First-principles data

1. α-B (R-3m): PBE+D3 cell volume (hexagonal axes) 258.0 Å³, number of atoms in the cell 36, volume per atom 7.167 Å³
2. Mn2SiMoO7 (Cm): PBEsol cell volume 270.1 Å³, number of atoms in the cell 22